Simulation summary

Ag2MgSiS4 (I-42m); DFT (PBEsol); lowest Γ-point phonon frequency excluding acoustic modes (imaginary reported as negative): 50.72 cm^-1
Ge3Si4C7 (R3m); MACE-MPA-0 (machine-learned potential); lowest Γ-point phonon frequency excluding acoustic modes (imaginary reported as negative): 82.38 cm^-1
Mg3Ir2RhSi3 (P-62m); DFT (PBEsol); lowest Γ-point phonon frequency excluding acoustic modes (imaginary reported as negative): 100.3 cm^-1; ab-plane electron-phonon resistivity at 300 K: 28.97 μΩ-cm; ρph(300 K) along c: 52.98 μΩ-cm; dimensionless electron–phonon coupling λel-ph: 1.536; average distance an electron travels between collisions at 300 K: 6.501 nm
PtN2O2 (R-3m); BEEF-vdW; lowest Γ-point phonon frequency excluding acoustic modes (imaginary reported as negative): 38.65 cm^-1